DFT results

Li4Eu4GaSn3 intermetallic (#186) | PBE+U | lattice parameter a: 9.823 Å | c-axis length: 7.812 Å
Na3MnSiO7C (#11) | r2SCAN+U | Vzz(C): 2.95 ×10²¹ V/m² | ηQ(C): 0.24
GeTe (#87) | r2SCAN+rVV10 (remark: without LO-TO splitting) | highest Γ-point phonon frequency: 206 1/cm; vs experiment: GeTe (rhombohedral, R3m): highest zone-centre phonon 140 cm⁻¹ (A1 mode, Raman)
calcium palladium indium germanide (Ca3PdIn3Ge2) (#189) | r2SCAN | interband contribution to ε2 at 3 eV: 14 | interband contribution to ε2 at 5 eV: 5.4
Sc4Ir2Zn (R-3m) | BEEF-vdW | ΔHf: -0.7 eV/atom
BaMnP (P4/nmm), (100) surface, 9.4 Å film | HSE03 | theoretical band gap Eg: 0.0 eV
Mg(10-11)/Sm2O2S(01-11) stack | r2SCAN+rVV10 (remark: this method failed a lab check: work of separation) | work of separation: 0.804 J/m2
calcium aluminum sulfide (CaAl4S7) (#31) | r2SCAN | average volume of calcium atoms by Bader partitioning: 17.6 Å3 | average volume of aluminum atoms by Bader partitioning: 5.1 Å3 | average volume of sulfur atoms by Bader partitioning: 34.1 Å3
barium manganese hafnium oxide (Ba3MnHf2O9) (#164), T = 300 K | r2SCAN+U | lattice thermal conductivity: 8.0 W/m-K | κL (isotopically pure): 8.1 W/m-K | lattice thermal conductivity of a polycrystal with 100 nm grains: 4.9 W/m-K | lattice thermal diffusivity: 3.2 mm²/s | volumetric heat capacity at constant volume: 2.50 MJ/(m³ K) | heat-capacity-weighted phonon–phonon linewidth in per cent of frequency: 1.4
AlKSbH (#160), under biaxial strain of -2% in the (0001) plane | vdW-DF3-opt1 | average in-plane stress (tensile positive): -1.865 GPa
podlesnoite (BaCa2C2O6F2) | HSE06 | theoretical smallest direct band-gap energy Eg,dir: 6.85 eV | theoretical SOC-corrected band gap: 6.78 eV
HfO2(010) (Pbca) on AgTcO4(001) | r2SCAN+rVV10 with HSE06 band edges | VBO (HfO2 relative to AgTcO4): -0.45 eV | CBO (HfO2 relative to AgTcO4): 3.04 eV
orthorhombic Zr3N4, magnesium at an interstitial site (Mg(i)) | a hydrogen-like model (on r2SCAN's band mass) (remark: a hydrogen-like estimate) | trap depth of the deepest defect level, relative to the nearest band edge: 0.03 eV
magnesium cadmium telluride (Mg4CdTe5) (#82), (310) facet | r2SCAN+rVV10 | γ_surf: 0.5 J/m2
cadmium zinc oxide (Cd4ZnO5) (#36), (530) facet | r2SCAN (remark: perhaps lowered by a distortion) | γ_surf: 0.9 J/m2
Y6MgIn intermetallic (#123) | r2SCAN | product of resistivity and electron mean free path along the least favourable axis: 31.6 ×10⁻¹⁶ Ω m² | spin polarization of the current: 17 %
C2H6Br5SeTa (#36) | HSE06+D3(BJ) | theoretical lowest direct bandgap: 2.910 eV | hole eff. mass (directional harmonic avg.): 1.921 m0
AlIn3N3Sb (#156) | LDA | density of states within about 0.2 eV of the Fermi energy: 0.207 states/eV per atom
Rb3NiF7 (P4/mbm) | r2SCAN+U shifted to the HSE06 gap | direct absorption edge (α = 1 μm⁻¹): 2.91 eV | theoretical absorption threshold measured from the band-gap energy: 0.05 eV | direct absorption edge (α = 10 μm⁻¹): 4.76 eV | α_dir(589 nm): 0.00 per μm | η_max of an ideal 0.5 μm thick solar cell (direct transitions only): 2.8 %
lead zirconium titanium oxide (Pb4Zr3TiO12) (#6) | r2SCAN | K/G: 2.40 | vl: 4.99 km s⁻¹ | shear wave velocity: 2.58 km s⁻¹ | average elastic wave velocity vm: 2.89 km s⁻¹ | θD: 355 K | amorphous limit of the lattice thermal conductivity: 0.96 W/m-K
cadmium indium selenide (CdIn2Se4) (#121), electrons in the conduction band | HSE06 with spin–orbit coupling | Seebeck coefficient S at T = 600 K and doping concentration 1e+18 cm⁻³: -340 uV/K | Seebeck coefficient S at T = 600 K and doping concentration 1e+19 cm⁻³: -159 uV/K | Seebeck coefficient S at T = 600 K and doping concentration 1e+20 cm⁻³: -50 uV/K
FeNiGaAl intermetallic (#47) | r2SCAN | mean atomic volume: 12 A^3/atom
RhSrGeN (#129) | r2SCAN | N 2p PDOS per atom integrated over occupied states: 4.5 | N 2p-band center vs. EF (occupied states): -2.59 eV
TiNb3 intermetallic (#123) | PET-OMAD-S (machine-learned potential) | elastic constant C44: 11.97 GPa | ν_VRH: 0.442 | longitudinal sound speed in the polycrystalline material: 4.414 km s⁻¹ | vt (polycrystal): 1.421 km s⁻¹ | θD^el: 186.6 K; vs experiment: Ti0.25Nb0.75 (alloy, Im-3m): Debye temperature 254 K (calorimetric, low-temperature specific heat)
Ta3Ni4 intermetallic (#139) | PBEsol (remark: without LO-TO splitting) | highest Γ-point phonon frequency: 246 1/cm
C4H16CoN11O3 (#15) | r2SCAN+rVV10 | ΔHf: -0.2 eV/atom
La2Ir4AuSn3 intermetallic (#115) | r2SCAN | L* (CIELAB colour): 76 | a* value: 2 | CIELAB b*: -2 | C* (CIELAB color): 3
Nd2O2S(0001)/tetragonal HfO2(100) stack | r2SCAN+rVV10 | work of separation: 2.31 J/m2 | closest atomic contact across the interface: 2.04 Å | interface dipole Δ: -0.60 eV
scandium indium plutonium oxide (Sc2InPuO8) (#65) | r2SCAN | E_above_hull: 77 meV per atom | crystal binding energy relative to isolated atoms: 5.85 eV/atom | theoretical density: 6.27 g/cm^3 | formation energy with SOC: -2.869 eV/atom
V13Cs3O28F12 (#217) | r2SCAN, with faces that a learned potential relaxed and DFT didn't | formation energy of a 5 nm nanoparticle from MLIP-relaxed slabs (no DFT relaxation): -2.640 eV/atom
Ca3Si2N2 (#11) | r2SCAN | Ca 3d contribution to N(EF) in states per eV per Ca atom: 0.11 | Si 3p contribution to N(EF) in states per eV per Si atom: 0.21 | N 2p contribution to N(EF) in states per eV per N atom: 0.068
MgZn5Se2Te4 (P3m1) | r2SCAN | hole eff. mass (directional harmonic avg.): 0.320 m0